Rb3Ho3ThTe8 in R-3m by r²SCAN+rVV10 => E_f -1.59 eV/atom